Computed values

Experimentally, Cs2PoCl6 (Fm-3m) has a refractive index of 1.86 (cubic, at 589 nm). With r2SCAN+rVV10 shifted to the HSE06 gap, we obtain for Cs2PoCl6 (Fm-3m) a long-wavelength refractive index of 1.93, a high-frequency dielectric constant of 3.73, a RI at 589 nm of 2.00, an Abbe's number of 18, a threshold energy for direct absorption of 1 per micrometer of 4.26 eV and a calculated blueshift of the absorption onset from the bandgap of 0.23 eV.

With r2SCAN shifted to the HSE06 gap, we obtain for OSY (Cmce) a long-wavelength refractive index of 2.31, a high-frequency dielectric constant of 5.34, a RI at 589 nm of 2.40, a zero-frequency electronic birefringence Δn(0) of 0.309, a birefringence value (Δn) at λ = 589 nm of 0.365 and a threshold energy for direct absorption of 1 per micrometer of 3.15 eV.